First-principles data

formula; symmetry; functional; result
NiCuAl; P3m1, #156; WC; "unit cell volume 71.73 Å³; number of formula units Z 2"
Cs2TiWCl6; P-3m1, #164; PET-MAD-S 1.6 (machine-learned potential); "unit cell volume 266.4 Å³; number of atoms in the cell 10"
Mg2Rh2Zn3; C2/m, #12; r²SCAN; unit cell volume (14 atoms) 205.5 Å³
Sn2SSe3; Cm, #8; r2SCAN+D3(BJ); "unit cell volume 612.1 Å³; number of formula units Z 4"
YLuInF7; Amm2; SevenNet-0 (machine-learned potential); "unit cell volume 345.1 Å³; number of atoms in the cell 20"
MgZnGa4; P-1; r²SCAN; "volume of the conventional unit cell 219.0 Å³; number of formula units Z 2; volume per atom 18.25 Å³"
Cu2CdSnSTe3; Cm; HISS+SOC; "conventional cell volume 443.1 Å³; number of formula units Z 2; volume per atom 27.69 Å³"
MgRh5; P-62m; HSEsol; unit cell volume (6 atoms) 81.19 Å³
Sc2BiO; P4/nmm, #129; r²SCAN; "unit cell volume (Z = 2) 149.9 Å³; volume per atom 18.74 Å³"
MgPbSn2Te4; P2/m, #10; PET-MAD-S 1.6 (machine-learned potential); volume of the unit cell (8 atoms) 254.2 Å³
Mg2PdAl; F-43m; revPBE; "volume of the unit cell 275.8 Å³; number of atoms in the cell 16; volume per atom 17.24 Å³"
YSc2Al2N5; Immm; PET-MAD-S 1.6 (machine-learned potential); "cell volume V (20 atoms) 220.1 Å³; volume per atom 11.01 Å³"
LaIr2In7; I4/mmm, #139; r²SCAN; "unit-cell volume 470.2 Å³; number of formula units Z 2"
TiWC2; P6_3/mmc, #194; r²SCAN; "conventional cell volume 244.6 Å³; number of formula units Z 6"
D03 Mn3Ge; -; PET-OMat-S (machine-learned potential); "volume of the conventional unit cell 188.5 Å³; number of atoms in the cell 16"
Fe5Ge; P-3m1, #164; r²SCAN; "unit cell volume 71.82 Å³; number of atoms in the cell 6"
lithium strontium orthosilicate; P3_121, #152; r²SCAN; "unit cell volume 270.7 Å³; number of formula units Z 3"
WPt4Ir3; I4/mmm, #139; GGA-PBEsol; unit-cell volume (Z = 2) 235.1 Å³
CaV3O7; Pnma, #62; r2SCAN+U; "cell volume V 573.3 Å³; number of formula units Z 4"
Ta6Nb; R-3; r²SCAN; "volume of the unit cell (hexagonal axes) 378.9 Å³; number of formula units Z 3"
RaMn2N2; I4/mmm, #139; r²SCAN; "cell volume V 152.7 Å³; number of formula units Z 2; volume per atom 15.27 Å³"
orthorhombic perovskite lanthanum gallate; -; HSE; volume of the conventional unit cell (20 atoms) 236.0 Å³
TiSn2S3Se3; P3m1, #156; rev-vdW-DF2; "unit cell volume (Z = 1) 208.6 Å³; volume per atom 23.18 Å³"
ZnZr6N4; Cmcm, #63; revTPSS; "conventional cell volume 623.5 Å³; number of formula units Z 4"
AgIn3As2Te2; P-4m2, #115; r2SCAN+rVV10; "cell volume V (Z = 1) 245.4 Å³; volume per atom 30.68 Å³"
Rb3Tm2BiS6; C2/m, #12; r2SCAN+rVV10; cell volume (Z = 2) 643.2 Å³
Cu8Ge2Si; Immm; r²SCAN; "volume of the unit cell 278.7 Å³; number of formula units Z 2"
Li2TaSbO6; R3, #146; GGA-PBE; "cell volume (hexagonal axes) 351.9 Å³; number of atoms in the cell 30"
Pb2SnMgTe4; C2/m; SevenNet-l3i5 (machine-learned potential); "unit-cell volume 523.6 Å³; number of formula units Z 2"
CsRbPd2Te4; C222_1, #20; r2SCAN+rVV10; "conventional cell volume (64 atoms) 2244 Å³; volume per atom 35.07 Å³"
K6CoSe4; P63mc; r2SCAN+rVV10; "volume of the unit cell 690.1 Å³; number of formula units Z 2"
Hf3ZrC4; Cmmm, #65; GGA-PBEsol; "volume of the conventional unit cell 197.5 Å³; number of atoms in the cell 16; volume per atom 12.34 Å³"